Simulation summary

compound; space group; functional; result
monoclinic Zn₂As₂O₇; #12; r2SCAN; "volume of the unit cell 261.8 Å³; number of formula units Z 2"
trigonal GaIn₅P₅As; #156; PET-OMat-S (machine-learned potential); "unit-cell volume 312.3 Å³; number of atoms in the cell 12; volume per atom 26.02 Å³"
tetragonal PdV₂TiN; #123; r2SCAN; volume of the unit cell (5 atoms) 64.10 Å³
rhombohedral MnCaF₆; #148; PET-OMat-S+D3(BJ) (machine-learned potential); "volume of the conventional unit cell (hexagonal axes) 347.9 Å³; number of formula units Z 3; volume per atom 14.49 Å³"